Computed values

La₃Ni₂S₆ in I4/mmm was studied in r²SCAN, where its cell volume V (22 atoms) equals 483.1 Å³.
InGa₅Al₂N₈ in P4̄2m was studied in MACE-MPA-0 (machine-learned potential), where its cell volume V (16 atoms) equals 190.0 Å³ and its volume per atom equals 11.87 Å³.
LaNi₂Si₂ in I4/mmm was studied in LAK, where its cell volume V equals 167.2 Å³ and its number of atoms in the cell equals 10.
BaSrInGa in Amm2 was studied in r²SCAN, where its cell volume V equals 287.8 Å³, its number of formula units Z equals 2 and its volume per atom equals 35.98 Å³.
Within r²SCAN, CaPtZn in Pnma is found to have a cell volume V (Z = 4) of 235.7 Å³.
ScCoNi₃As₄ in P2₁/c was studied in r2SCAN+rVV10, where its cell volume V equals 527.8 Å³ and its number of atoms in the cell equals 36.
AlMo in C2/m was studied in r2SCAN+SOC, where its cell volume V equals 182.5 Å³ and its number of formula units Z equals 6.
Within GGA-PBEsol, SrPbHf2S2O4 in Cm is found to have a cell volume V of 337.7 Å³, a number of atoms in the cell of 20 and a volume per atom of 16.88 Å³.
Within SevenNet-l3i5 (machine-learned potential), IrNi5 in P-62m is found to have a cell volume V of 69.05 Å³ and a number of atoms in the cell of 6.
Mg₂ZnN₂ in C2/m was studied in MACE-MPA-0 (machine-learned potential) (remark: doubtful: it relaxed to a cell whose proportions differ from the given one's by over 8%), where its cell volume V (20 atoms) equals 261.3 Å³.
Zn₂Fe₃RhO₈ in Cm was studied in r2SCAN+U, where its cell volume V equals 301.0 Å³, its number of atoms in the cell equals 28 and its volume per atom equals 10.75 Å³.
α-cristobalite-like CO2 in P41212 was studied in r²SCAN, where its cell volume V equals 89.91 Å³ and its number of atoms in the cell equals 12.